W2ReGa in P4/nmm, (001) surface by the study of adsorption in HSE06 (starting from r²SCAN's structures) → HSE06-calculated hydrogen adsorption energy ΔE_H -0.68 eV
HfNTi3 in Pmn21, (010)-oriented surface by the study of adsorption in HSE06 (starting from r²SCAN's structures) → HSE06-calculated hydrogen adsorption energy ΔE_H -1.22 eV
InNi4Sc in F-43m, (100)-oriented surface by the study of adsorption in HSE06 (starting from r²SCAN's structures) → HSE06-calculated hydrogen adsorption energy ΔE_H -0.728 eV, E_ads of CO (HSE06) -1.90 eV, difference in adsorption energy (H minus CO) at the HSE06 level 1.17 eV
Ga2Zr3 in P4/mbm, (211)-oriented surface by the study of adsorption in HSE06 (starting from r²SCAN's structures) → HSE06-calculated hydrogen adsorption energy ΔE_H -1.33 eV